{"compound": "InAs (110) [F4̄3m] with a PbF₂ (110) [Fm3̄m] overlayer, coincidence cell 2", "method": "r²SCAN+rVV10", "separation work [J/m^2]": 0.580, "closest atomic contact across the interface [Å]": 2.15, "interface dipole Δ [eV]": -0.934}